Simulation summary

crystal, space group, theory, remark, result
Y3Sc2InN6, "Cmmm, orthorhombic", DFT-HSE06, -, cell volume V 317.4 Å³; number of formula units Z 2; volume per atom 13.23 Å³
VSi2, "Fddd, orthorhombic", vdW-DF2, -, conventional cell volume (Z = 8) 325.5 Å³
CaZnOS, "P63mc, hexagonal", DFT-r2SCAN, -, volume of the unit cell (Z = 2) 138.7 Å³
Zr2AgH3, "P4/nmm, tetragonal", DFT-r2SCAN, -, unit cell volume 139.3 Å³; number of formula units Z 2
YVSe4, I41/a, DFT (LDA), -, volume of the unit cell 563.6 Å³; number of formula units Z 4; volume per atom 23.48 Å³
BaPbO3, "P63/mmc, hexagonal", PET-OMat-S (machine-learned potential), -, unit cell volume (10 atoms) 183.7 Å³
Cu4Hg2Si2Te5S3, "P1, triclinic", DFT-r2SCAN, -, conventional cell volume 397.4 Å³; number of formula units Z 1
rocksalt GaN, -, DFT-PBE, -, cell volume (Z = 4) 77.80 Å³
aragonite-type BaCO3, -, AM05, -, volume of the conventional unit cell (Z = 4) 305.6 Å³
YRuSiO6, "P-31c, trigonal", DFT-r2SCAN, -, cell volume V (Z = 2) 203.0 Å³
Ge4S2SeTe, "Cm, monoclinic", DFT-r2SCAN, doubtful: it relaxed to a cell whose proportions differ from the given one's by over 8%, volume of the unit cell (16 atoms) 381.9 Å³
ScCuSn, F-43m, DFT-r2SCAN, -, unit cell volume (12 atoms) 238.0 Å³
cubic K2SiF6, Fm-3m, PET-OMat-S (machine-learned potential), -, conventional cell volume (36 atoms) 563.3 Å³
SrCaLaBiO6, Pc, DFT-r2SCAN, -, volume of the conventional unit cell 298.0 Å³; number of atoms in the cell 20
Hf2BeC2, "R3m, rhombohedral", DFT-r2SCAN, -, "cell volume V (hexagonal axes, Z = 3) 165.8 Å³"
InP, -, DFT-PBEsol, -, conventional cell volume 203.2 Å³; number of formula units Z 4
LaB2C2, "I4/mcm, tetragonal", DFT-r2SCAN, -, cell volume (Z = 4) 232.6 Å³
YZrNbO6, "Pban, orthorhombic", DFT-r2SCAN, -, unit cell volume (Z = 4) 428.8 Å³; volume per atom 11.91 Å³
CsZnScTe3, "Cmcm, orthorhombic", r2SCAN+rVV10, -, volume of the unit cell (Z = 4) 801.6 Å³
Y2Hf2O7, "C2/m, monoclinic", MACE-MPA-0 (machine-learned potential), -, volume of the unit cell (22 atoms) 364.4 Å³
Ca2ZrTiGe2O10, "P-1, triclinic", r2SCAN+rVV10, -, unit cell volume 200.0 Å³; number of formula units Z 1
HfZr3Se8, "P-3m1, trigonal", MACE-MPA-0+D3(BJ) (machine-learned potential), -, volume of the unit cell 292.8 Å³; number of formula units Z 1
Cs2RbLuF6, R-3, DFT-HSE06, -, cell volume (hexagonal axes) 674.1 Å³; number of formula units Z 3
A15 V3Rh, -, SevenNet-0 (machine-learned potential), -, conventional cell volume 109.2 Å³; number of atoms in the cell 8